Computed values

r²SCAN predicts that MoSc6O12 [No. 148] has a Debye sound velocity of 4.76 km s⁻¹, a highest acoustic velocity v_max over all propagation directions of 8.75 km s⁻¹, a lowest elastic wave velocity along any direction of 3.46 km s⁻¹, a longitudinal acoustic impedance of the polycrystalline aggregate of 35.1 MRayl and a Cahill's glass limit of the phonon thermal conductivity at 300 K of 1.39 W/m·K.